hexagonal HgPbSc$_4$ [P-6m2] by DFT (PBE) -> volume of the conventional unit cell (6 atoms) 139.7 Å³, volume per atom 23.28 Å³
tetragonal C$_2$Cd$_6$PtRu [P4/mmm] by MACE-MPA-0 (machine-learned potential) -> volume of the conventional unit cell (10 atoms) 180.0 Å³
tetragonal CuMnSb [I-4m2] by DFT (r2SCAN) -> conventional cell volume (Z = 2) 112.5 Å³
Mn2CoGe [F-43m] by DFT (PBEsol) (remark: doubtful) -> volume of the conventional unit cell (Z = 4) 181.7 Å³
monoclinic EuO$_2$Sr [P2/m] by DFT (PBE) -> conventional cell volume 202.8 Å³, number of atoms in the cell 12
Ni2GaSnAl [P21/m] by SevenNet-l3i5 (machine-learned potential) -> cell volume V 153.6 Å³, number of formula units Z 2
hexagonal CuIn$_2$Zr$_6$ [P-62m] by DFT (r2SCAN) -> conventional cell volume (Z = 1) 196.8 Å³
rhombohedral NaSbSn$_3$Te$_5$ [R3m] by r²SCAN+rVV10 -> unit cell volume (hexagonal axes, 30 atoms) 953.7 Å³
RbScTe2 [P-3m1] by PET-OMAD-S (machine-learned potential) -> unit cell volume (Z = 1) 132.4 Å³, volume per atom 33.10 Å³
monoclinic Cu$_2$Te$_3$Ti [P2$_1$/m] by optPBE-vdW -> unit-cell volume (12 atoms) 307.1 Å³
orthorhombic FInO [Fddd] by DFT (r2SCAN) -> unit cell volume 605.8 Å³, number of formula units Z 16
orthorhombic HgSTe$_3$Zn$_3$ [Amm2] by DFT (PBEsol) -> conventional cell volume (16 atoms) 434.1 Å³
tetragonal AlRu$_2$Sc$_3$ [P4/mmm] by r²SCAN+D3(BJ) -> volume of the conventional unit cell 102.6 Å³, number of atoms in the cell 6
monoclinic BiLiSe$_4$Sn$_2$ [P2/m] by r²SCAN+rVV10 -> unit cell volume 203.1 Å³, number of atoms in the cell 8
monoclinic ClCuGa$_2$Se$_3$ [Cm] by r²SCAN+rVV10 -> cell volume V (Z = 2) 329.7 Å³, volume per atom 23.55 Å³
monoclinic GaGePd$_2$ [P2$_1$] by DFT (r2SCAN) -> unit cell volume (Z = 2) 121.1 Å³
tetragonal AlGaP$_2$ [P-4m2] by MACE-MPA-0+D3(BJ) (machine-learned potential) -> volume of the conventional unit cell 80.88 Å³, number of formula units Z 1
cubic S$_4$TaTl$_3$ [I-43m] by revPBE -> volume of the unit cell 515.5 Å³, number of formula units Z 2
HgZn2SeTe2 [C222] by DFT (PBEsol) -> unit cell volume (Z = 2) 301.6 Å³
Na2O [Pn-3m] by DFT (PBE) -> cell volume 131.5 Å³, number of atoms in the cell 6, volume per atom 21.92 Å³
rock salt GaP [Fm-3m] by RPBE+D3 -> volume of the conventional unit cell 137.4 Å³, number of atoms in the cell 8
LiPdAu6 [I4/mmm] by hybrid DFT (HSE06) -> cell volume V (16 atoms) 267.0 Å³, volume per atom 16.69 Å³
tetragonal AuSeTl [P4/nmm] by optB88-vdW (remark: doubtful: it relaxed to a cell whose proportions differ from the given one's by over 8%) -> volume of the conventional unit cell (Z = 2) 154.5 Å³, volume per atom 25.76 Å³
Ag2NiSn [Pm] by PET-OMat-S (machine-learned potential) -> cell volume V 138.2 Å³, number of formula units Z 2
Nb by optB86b-vdW -> unit-cell volume 35.94 Å³, number of atoms in the cell 2, volume per atom 17.97 Å³
triclinic K$_4$P$_2$PtS$_8$ [P-1] by B3LYP -> cell volume (15 atoms) 440.0 Å³, volume per atom 29.33 Å³
rhombohedral Fe$_3$Y [R-3m] by DFT (r2SCAN) -> conventional cell volume (hexagonal axes) 567.7 Å³, number of formula units Z 9
trigonal CHf$_2$ [P-3m1] by DFT (r2SCAN) -> unit-cell volume (Z = 1) 49.39 Å³
tetragonal Ni$_4$S$_4$Ti [I-42m] by hybrid DFT (HSE06) -> volume of the conventional unit cell 277.9 Å³, number of atoms in the cell 18
tetragonal Ag$_4$As$_4$CsGaSe$_{12}$Sn [I-4] by r²SCAN+rVV10 -> volume of the conventional unit cell (46 atoms) 1266 Å³
cubic Cr$_3$GaO [Pm-3m] by DFT (PBE) -> unit cell volume 56.37 Å³, number of atoms in the cell 5
orthorhombic EuGa$_2$ [Imma] by DFT (r2SCAN) -> unit cell volume 262.4 Å³, number of formula units Z 4